DFT (r2SCAN) run on tetragonal LaPt7Sb2P2 in I4/mmm, No. 139 finished: modulus of the antimony nuclear quadrupole coupling e²Qq/h = 236 MHz, highest nuclear quadrupole resonance frequency of antimony = 70.7 MHz, EFG tensor eigenvalue Vzz for P = -3.85 ×10²¹ V/m², EFG asymmetry (P) = 0.00